Simulation summary

## substitutional Sb on the Ge site at the GaAs/Ge(110) interface, 1.46×10¹⁴ per cm²
r2SCAN results
segregation energy from bulk Ge: -0.04 eV

## P63/mmc Hf(0001) on P63/mcm Zr5Ge3(0001)
r²SCAN+rVV10 results
ideal work of separation (W$_{sep}$): 3.57 J/m^2
minimum atom–atom distance between film and substrate: 2.86 angstrom
Φ(Hf) − Φ(Zr$_{5}$Ge$_{3}$): 0.720 eV

## Ga2 O4 Sr1 [P2$_{1}$, #4], Ga vacancy (VGa), site 2a at 0.29 0.33 0.81
r²SCAN with HSE06 band edges results
number of unpaired electrons in the -3 charge state: 0.00

## double perovskite MgLa$_{2}$GeO$_{6}$
LDA results
volume per atom: 11.4 Å3/atom

## ordered Al$_{2}$CSe$_{0.5}$S$_{0.5}$ [I$\bar{4}$, #82], at 300 K
r2SCAN results
κ$_{lat}$: 33 W/m-K
lattice contribution to thermal conductivity in the isotopically pure limit: 36 W/m-K
phonon thermal conductivity for a grain size of 100 nm: 15 W/m-K
lattice thermal diffusivity: 17 mm²/s
C$_{V}$: 1.95 MJ/(m³ K)
anharmonic linewidth/frequency (heat-capacity-weighted, %): 0.35

## TaAs$_{2}$(100)/SrTiO$_{3}$(110) contact
r²SCAN+rVV10 with HSE06 band edges results
remark: this method failed a lab check: a barrier's change between two metals on one substrate
Schottky barrier Φ$_{n}$: 0.101 eV
Schottky barrier Φ$_{p}$: 3.23 eV

## Co1 Sb1 Te1 [P2$_{1}$3, #198]
r²SCAN shifted to the HSE06 gap results
long-wavelength refractive index: 4.82
electronic contribution to the dielectric constant: 23.2
refractive index n (λ = 589 nm): 5.83
direct-transition absorption onset at α = 1 × 10⁴ cm⁻¹: 0.92 eV
theoretical absorption onset energy minus bandgap: 0.07 eV
direct-transition absorption onset at α = 10 × 10⁴ cm⁻¹: 1.49 eV

## Bi2 Ho1 I1 O4 [P4/mmm, #123]
r2SCAN results
remark: 4f levels left out
theoretical VBM–CBM gap: 1.78 eV

## F5 O7 V6 [P1, #1]
r²SCAN+U results
ΔE$_{hull}$: 24 meV per atom
density: 4.39 g/cm³

## As1 Cs1 F4 O1 [P2$_{1}$/c, #14]
r2SCAN results
bulk/shear modulus ratio: 2.15
longitudinal speed of sound: 2.68 km/s
S-wave velocity V$_{S}$: 1.44 km/s
mean sound velocity v$_{m}$: 1.60 km/s
Debye temperature (Θ$_{D}$): 186 K
minimum lattice thermal conductivity: 0.47 W/m-K

## Na1 Se2 V1 [R$\bar{3}$m, #166]
r2SCAN results
V-3d N(E$_{F}$) per eV per V atom: 0.37
Se-4p N(E$_{F}$) per eV per Se atom: 0.10

## rhombohedral As$_{2}$Te$_{3}$, temperature: 300, bands: hse06, carriers: holes, doping: 19
perturbation theory (r²SCAN) results
high-frequency dielectric constant used as input to AMSET: 49.4

## Er1 K1 Te2 [R$\bar{3}$m, #166]
r²SCAN+rVV10 results
distance between the nearest erbium and tellurium atoms: 3.06 angstrom
distance between the nearest potassium and tellurium atoms: 3.47 angstrom

## Ga2 La1 Rh1 Ru1 [I$\bar{4}$m2, #119]
r2SCAN results
unscreened plasma energy ħω_pl: 2.5 eV
rms Fermi velocity √⟨v_F²⟩: 0.34 ×10⁶ m/s
total density of states at E$_{F}$ (spin up + spin down): 0.38 per eV per atom
electron–phonon mass-enhancement parameter λ: 0.33
transport EPC parameter: 0.32
median phonon energy weighted by α_tr²F(ω)/ω: 10 meV

## Nb3VO8 [Cm]
HSE06 results
largest magnitude of the magnetisation integrated over one V-centred atomic sphere: 1.98 Bohr magnetons

## Ba3 Nb6 O26 Si4 [P$\bar{6}$2m, #189]
r2SCAN results
density of states effective mass for electrons: 3.3 mₑ
N$_{c}$ at 300 K: 1.5e+20 cm⁻³
ΔE to next CB: 0.23 eV
hole effective mass: 7.9 mₑ
m$_{dh}$*: 15 mₑ
effective DOS N$_{v}$ (T = 300 K): 1.4e+21 cm⁻³

## Bi1 Fr1 O8 S2 [R$\bar{3}$, #148]
HSE06 results
theoretical minimum direct band gap: 5.94 eV
theoretical band gap with SOC: 4.62 eV
theoretical direct band gap with SOC: 4.62 eV

## Ba1 O8 Pt1 V2 [P$\bar{3}$, #147]
r2SCAN results
298 K rms displacement ⟨u_c²⟩^(1/2) of barium atoms: 0.090 angstrom
rms displacement of Ba perpendicular to c at 298 K: 0.120 angstrom
298 K rms displacement ⟨u_c²⟩^(1/2) of platinum atoms: 0.078 angstrom
rms displacement of Pt perpendicular to c at 298 K: 0.064 angstrom
298 K rms displacement ⟨u_c²⟩^(1/2) of vanadium atoms: 0.083 angstrom
rms displacement of V perpendicular to c at 298 K: 0.074 angstrom

## Fr2 I6 In1 Y1 [Fm$\bar{3}$m, #225]
r²SCAN+rVV10 results
mean atoms-in-molecules (AIM) basin volume for Fr: 51.8 Å^3
mean atoms-in-molecules (AIM) basin volume for Y: 15.6 Å^3
mean atoms-in-molecules (AIM) basin volume for In: 27.6 Å^3
mean atoms-in-molecules (AIM) basin volume for I: 55.9 Å^3

## Ge1 In2 Li2 S6 [Cc, #9]
r2SCAN results
remark: signs depend on the cell's orientation
d$_{31}$: 1.6 pC/N
d$_{32}$: 2.3 pC/N
d$_{33}$: -4.8 pC/N
d$_{35}$: -2.4 pC/N

## AgMn3Cr8S16 [R3m]
r2SCAN results
plasma frequency: 0.95 eV
square root of the mean-square Fermi velocity: 1.56 ×10⁵ m/s
ρ·λ: 89.4 ×10⁻¹⁶ Ω m²
lowest plasma frequency ω$_{p}$: 0.70 eV
largest principal plasma frequency: 1.05 eV
resistivity scaling figure of merit ρλ for the best axis: 74.2 ×10⁻¹⁶ Ω m²

## Ag2 O7 P2 Pd1 [C2/c, #15], conduction electrons
r²SCAN with spin–orbit coupling results
S (300 K, doping 1e+18 cm⁻³): -652 μV/K
S (300 K, doping 1e+19 cm⁻³): -454 μV/K
S (300 K, doping 1e+20 cm⁻³): -258 μV/K
S (300 K, doping 1e+21 cm⁻³): -86 μV/K

## Fe1 O24 P6 Ti4 [P$\bar{1}$, #2]
HSE06 results
theoretical VBM–CBM gap: 3.01 eV

## Ba1 Se4 W1 [I4$_{1}$/amd, #141], +2% biaxial strain in the (001) plane
PET-OMat-S+D3(BJ) (machine-learned potential) results
volume per atom: 36.5 Å3/atom

## Ba2 Nb1 O6 Rh1 [Fm$\bar{3}$m, #225]
r2SCAN results
bulk modulus K: 176 GPa

## Cu1 Mo1 O6 Ta1 [P2$_{1}$, #4]
r2SCAN results
electronic contribution to the dielectric constant: 8.96
lowest optical phonon frequency: 44 cm^-1
wavenumber of the highest vibrational mode at the Brillouin zone center with TO–LO splitting: 924 cm^-1
largest principal refractive index: 3.34
maximum principal-axis Born charge Z* for Mo: 9.63 e

## As2 Cu4 Sr1 [R$\bar{3}$m, #166], conduction electrons
r²SCAN with spin–orbit coupling results
remark: The undoped crystal's own electrons and holes change the coefficient by 10 μV/K or more up to 10²¹ per cm³ at 300 K, up to 10²¹ at 600 K and up to 10²¹ at 900 K, and the second set's often at heavier doping and lower temperature too. Those values hang on the overlap, and on giving electrons and holes the same relaxation time. r2SCAN can close a real gap. HSE06 gives these bands no gap
S (900 K, doping 1e+18 cm⁻³): -19 μV/K
S (900 K, doping 1e+19 cm⁻³): -19 μV/K
S (900 K, doping 1e+20 cm⁻³): -20 μV/K
S (900 K, doping 1e+21 cm⁻³): -20 μV/K

## Ba1 Ir1 Sr6 [C2/c, #15], Mössbauer hyperfine parameters of 193Ir
r2SCAN results
isomer shift at Ir nuclei with respect to a metallic Ir absorber: 2.97 mm/s

## C5 Rh3 Sr4 [C2/m, #12]
r2SCAN results
elastic stiffness constant C$_{44}$: 29.8 GPa
elastic stiffness constant C$_{55}$: 60.6 GPa
elastic stiffness constant C$_{66}$: 13.6 GPa
elastic stiffness constant C$_{15}$: -11.2 GPa
elastic stiffness constant C$_{25}$: -2.3 GPa
elastic stiffness constant C$_{35}$: -16.5 GPa

## Co2 O7 V2 [C2/m, #12]
BEEF-vdW results
theoretical VBM–CBM gap: 0.42 eV

## Co1 Fe14 Ga1 [Cmmm, #65]
r²SCAN with spin–orbit coupling results
orbital moment per Co atom (M ∥ c): 0.065 Bohr magnetons
orbital moment μ$_{L}$ of Co for b-axis magnetisation: 0.063 Bohr magnetons

## spinel CdRh$_{2}$O$_{4}$
a learned potential, on slabs that it relaxed and DFT didn't results
weighted surface energy ⟨γ⟩ from the Wulff construction (slabs optimised with an ML potential, not with DFT): 2.08 J/m^2
percentage area of the dominant form in the equilibrium habit, from slabs optimised with a machine-learned interatomic potential and not DFT: 33 %
flatness of the Wulff construction from slabs optimized with a machine-learned interatomic potential and not with DFT: 1
Wulff shape elongation (MLIP-relaxed slabs, no DFT relaxation): 1
Wulff particle sphericity Ψ (surface slabs relaxed by a machine-learning force field, not DFT): 0.97